[PBEsol+D3] mercuric fluoride (HgF2) in No. 136 (remark: doubtful: it relaxed to a cell whose proportions differ from the given one's by over 8%): volume of the conventional unit cell (6 atoms) = 96.85 Å³